{"formula": "barium strontium zirconium oxide BaSrZr2O6", "sg": "P4/mmm", "xc": "optB88-vdW", "volume of the unit cell [Å³]": 147.9, "number of formula units Z": 1}
{"formula": "barium iron oxide BaFe4O7", "sg": "P1", "xc": "r2SCAN+U", "volume of the unit cell (Z = 1) [Å³]": 158.3}